First-principles data

1. CaLa2Zn (P4mm): r²SCAN volume of the conventional unit cell (Z = 1) 128.5 Å³
2. Ru2CoNiAl4 (P4mm): r²SCAN volume of the conventional unit cell 99.68 Å³, number of formula units Z 1
3. Ta2Mo3 (P4/mmm): r²SCAN volume of the conventional unit cell 164.4 Å³, number of atoms in the cell 10
4. Ca4As2ClBr (P2/m): HSE12s volume of the conventional unit cell 223.3 Å³, number of formula units Z 1
5. OsFeNi4 (Pmmm): PBEsol volume of the conventional unit cell (6 atoms) 66.96 Å³, volume per atom 11.16 Å³
6. SrPtSe2 (C2/m): r²SCAN volume of the conventional unit cell 425.8 Å³, number of formula units Z 4
7. Ca2Ni3Ge2 (Pmma): r²SCAN volume of the conventional unit cell 249.3 Å³, number of atoms in the cell 14, volume per atom 17.81 Å³
8. YTiB4 (P6/mmm): r²SCAN volume of the conventional unit cell (6 atoms) 60.96 Å³, volume per atom 10.16 Å³
9. AgPdPt2O6 (Cmmm): r²SCAN volume of the conventional unit cell (Z = 2) 233.0 Å³, volume per atom 11.65 Å³
10. ordered Si0.5Ge0.5 (P-4m2): GFN1-xTB (tight binding) volume of the conventional unit cell 185.0 Å³, number of atoms in the cell 8, volume per atom 23.12 Å³
11. K2LiAlP2 (Ibam): WC volume of the conventional unit cell 545.8 Å³, number of atoms in the cell 24
12. Al3As2Sb (P3m1): PBEsol (remark: doubtful) volume of the conventional unit cell (Z = 1) 149.9 Å³
13. (BF3)(PF3) (P212121): r²SCAN+rVV10 volume of the conventional unit cell (Z = 4) 475.2 Å³, volume per atom 14.85 Å³
14. Mg2HfAs (P4/nmm): r²SCAN+rVV10 volume of the conventional unit cell (8 atoms) 167.3 Å³
15. MgAg2Sn2 (P-3m1): r²SCAN volume of the conventional unit cell (Z = 1) 113.9 Å³
16. NbV7Mo4 (P-1): r²SCAN volume of the conventional unit cell 172.9 Å³, number of formula units Z 1
17. Tl-2212 (TBCCO-2212): HSE06 volume of the conventional unit cell 447.9 Å³, number of atoms in the cell 30
18. BaWO3 (Pm-3m): SevenNet-0 (machine-learned potential) volume of the conventional unit cell 72.43 Å³, number of atoms in the cell 5
19. Be2PdS3 (P-4m2): HSE06 volume of the conventional unit cell 378.2 Å³, number of formula units Z 4
20. PbMg2Se3 (P21/m): PET-OMat-S (machine-learned potential) volume of the conventional unit cell (12 atoms) 287.0 Å³
21. Co4Pd3Ni (Immm): EAM (force field) volume of the conventional unit cell (Z = 2) 203.4 Å³, volume per atom 12.71 Å³
22. Ru3PtNi2 (Cmmm): SevenNet-0 (machine-learned potential) volume of the conventional unit cell 159.0 Å³, number of atoms in the cell 12, volume per atom 13.25 Å³
23. Rb2CoPdF6 (C2/m): r²SCAN+U volume of the conventional unit cell 315.4 Å³, number of formula units Z 2
24. FeB-type lanthanum monosilicide: r²SCAN volume of the conventional unit cell 207.2 Å³, number of formula units Z 4